DFT results

formula & space group & system & method & result \\
\hline
Al$_2$O$_6$SnZn & R3 & - & HSE06+BSE & power reflection coefficient at 589 nm 10.63 %; RI at 589 nm 1.967 \\
As$_2$BaO$_8$Sr$_2$ & R$\bar{3}$m & - & DFT (r2SCAN) & electron DOS effective mass 0.43 m₀; conduction band effective density of states N$_c$ at 300 K 7e+18 cm^-3; energy separation between the two lowest conduction bands 1.10 eV; hole eff. mass 5.3 m₀; valence band DOS mass 8.7 m₀; effective density of states at the valence band edge at 300 K 6.4e+20 cm^-3 \\
Sc5Al2Sn & I4/mcm & - & DFT (r2SCAN) & average Bader volume of Sc 14.5 Å³; average Bader volume of Al 31.7 Å³; average Bader volume of Sn 40.1 Å³ \\
Zn$_2$Fe(PO$_4$)$_2$·4H$_2$O(102) slab & P2$_1$/c & O-terminated, with H beneath & r2SCAN+U & O surface-atom displacement along the outward normal, referenced to the slab center -0.08 Å \\